Computed values

| Formula | Space group | System | Functional | Remark | Result |
|---|---|---|---|---|---|
| monoclinic CaPb<sub>2</sub>BiAuS<sub>5</sub> | Cm, monoclinic | - | rev-vdW-DF2 | - | net moment 0.00 μB/atom |
| tetragonal NbSbO<sub>5</sub> | P4/nmm, tetragonal | - | PBEsol | - | shear modulus (Hill average) 39.65 GPa; Young's modulus (Hill average) 105.6 GPa; elastic constant C11 171.7 GPa; elastic constant C12 105.9 GPa; elastic constant C13 64.27 GPa |
| hexagonal ZrZnGa | P-6m2, hexagonal | - | r2SCAN | - | absorption of a small sphere in water (400 to 700 nm) 12 μm²/μm³; absorption of a small sphere in water (700 to 1350 nm) 4.9 μm²/μm³ |
| cubic lithium aluminum nitride (Li<sub>3</sub>AlN<sub>2</sub>) | Ia-3, cubic | hole transport | HSE06 + spin-orbit coupling | - | Seebeck coefficient at 900 K (doping 1e+18 per cm³) 833 μV/K; Seebeck coefficient at 900 K (doping 1e+19 per cm³) 634 μV/K; Seebeck coefficient at 900 K (doping 1e+20 per cm³) 436 μV/K; Seebeck coefficient at 900 K (doping 1e+21 per cm³) 238 μV/K |
| cubic LaMg<sub>2</sub>(111) on an orthorhombic Cd<sub>2</sub>GeAs<sub>4</sub>(001) substrate | - | - | r²SCAN+rVV10 | this method failed a lab check: work of separation | work of separation 1.74 J/m² |
| monoclinic TlCaTiCl<sub>6</sub> | C2/c, monoclinic | - | r²SCAN+U+rVV10 | - | energy above hull 33 meV/atom; density 3.19 g/cm³; formation energy with spin-orbit coupling -1.976 eV/atom |
| monoclinic CaCuGe<sub>2</sub>O<sub>6</sub> | C2/c, monoclinic | - | r2SCAN | - | electron density of states mass 5.8 m_e; effective density of conduction states at 300 K 3.5e+20 per cm³; distance to the next conduction band of its spin 1.15 eV; hole mass 4.0 m_e; hole density of states mass 4.2 m_e; effective density of valence states at 300 K 2.2e+20 per cm³ |
| Ag3Zr2F14 | P-1 | - | r2SCAN | - | shear modulus 20.0 GPa; Young's modulus 50.7 GPa; Poisson ratio 0.27; density 4.53 g/cm³; hydrostatic bulk modulus 33.0 GPa; universal anisotropy index 9.6 |
| hexagonal Mo<sub>2</sub>SeS<sub>3</sub> | P-6m2, hexagonal | - | r²SCAN and r²SCAN+rVV10 | - | static permittivity 12.3 |
| Cs2TiNb6O18 | P-3m1 | - | r²SCAN + spin-orbit coupling | - | valence spin splitting 0.00 meV; valence spin splitting coefficient α 0.00 eV Å; conduction spin splitting 0.00 meV; conduction spin splitting coefficient α 0.00 eV Å |
| MgZnGeSiAs4 | I-4 | +2.4% uniaxial strain along [110], other dimensions held | PBEsol | - | computed smallest direct gap 0.676 eV |
| orthorhombic Na<sub>2</sub>Pd(NO<sub>2</sub>)<sub>4</sub> | Pna2<sub>1</sub>, orthorhombic | - | r2SCAN | - | distance to the next valence band 0.00 eV |
| triclinic Ag<sub>2</sub>AuNpCl<sub>8</sub> | P-1, triclinic | - | r²SCAN+rVV10 shifted to the HSE06 gap | - | refractive index at long wavelengths 2.06; electronic permittivity 4.26; refractive index at 589 nm 2.29; birefringence at long wavelengths 0.245; birefringence at 589 nm 0.549; onset of direct absorption at 1 per μm 1.66 eV |
| Sr2SnBi2 | P4/mbm | - | r²SCAN+rVV10 | - | interband ε2 (3 eV) 14; interband ε2 (5 eV) 4.9 |
| GaSe(0001) (P6<sub>3</sub>/mmc) on a cubic K<sub>2</sub>O(111) substrate | - | - | r²SCAN+rVV10 | - | work of separation 0.281 J/m²; shortest distance across 3.29 Å; interface dipole 1.95 eV |
| monoclinic Rh<sub>2</sub>Pd<sub>5</sub>Pt<sub>5</sub> | C2/m, monoclinic | - | r²SCAN + spin-orbit coupling | - | bound on the energy product 36 kJ/m³; spin magnetisation 0.42 T |
| cubic KNa<sub>4</sub>Cu<sub>3</sub>F<sub>12</sub> | Im-3, cubic | - | r2SCAN | - | mean Bader basin volume (K) 19.5 Å³; mean Bader basin volume (Na) 7.6 Å³; mean Bader basin volume (Cu) 10.6 Å³; mean Bader basin volume (F) 14.7 Å³ |
| cubic MnRu | Pm-3m, cubic | - | r2SCAN | - | reflectance (450 nm) 58 %; reflectance (550 nm) 53 %; reflectance (633 nm) 56 %; reflectance (650 nm) 55 % |
| hexagonal CsPdH<sub>3</sub> | P6<sub>3</sub>/mmc, hexagonal | - | r2SCAN | - | states at the Fermi level 0.071 per eV per atom |
| orthorhombic RuIr | Pmmn, orthorhombic | - | r2SCAN | - | reflectance (450 nm) 73 %; reflectance (550 nm) 68 %; reflectance (633 nm) 64 %; reflectance (650 nm) 64 % |
| K2NiF4-type Cs2CdCl4 | I4/mmm | - | r²SCAN+rVV10 and r²SCAN | - | electron Frohlich coupling 3.84; electron polaron binding 86 meV; electron polaron mass 1.3 m_e; hole Frohlich coupling 5.41; hole polaron binding 125 meV; mean longitudinal polar phonon 21 meV |
| zircon-type NbBO<sub>4</sub> | - | n-type carriers | r²SCAN + spin-orbit coupling | - | Seebeck coefficient at 600 K (doping 1e+18 per cm³) -822 μV/K; Seebeck coefficient at 600 K (doping 1e+19 per cm³) -624 μV/K; Seebeck coefficient at 600 K (doping 1e+20 per cm³) -426 μV/K; Seebeck coefficient at 600 K (doping 1e+21 per cm³) -229 μV/K |
| Sc2Br3 | C2/m | no spin | r²SCAN+D4 | - | density 3.86 g/cm³ |
| tetragonal MgPt<sub>2</sub>In | P4/mmm, tetragonal | - | WC | - | density of states within about 0.2 eV of the Fermi level 0.253 states/eV per atom; mean Fermi velocity 9.953 10⁵ m/s |